{"formula": "GaAlIn3BAs6", "sg": "#8", "xc": "PET-OMat-S+D3(BJ) (machine-learned potential)", "volume of the unit cell [Å³]": 569.6, "number of formula units Z": 2, "volume per atom [Å³]": 23.73}
{"formula": "Ag3Zn3Ge2", "sg": "#25", "xc": "r2SCAN meta-GGA", "volume of the unit cell (Z = 1) [Å³]": 132.4}
{"formula": "Co2SeS", "sg": "#187", "xc": "DFT (PBE)", "unit cell volume [Å³]": 54.20, "number of atoms in the cell": 4}
{"formula": "NaSe", "sg": "#64", "xc": "r2SCAN meta-GGA", "remark": "doubtful: it relaxed to a cell whose proportions differ from the given one's by over 8%", "unit-cell volume (16 atoms) [Å³]": 396.2, "volume per atom [Å³]": 24.76}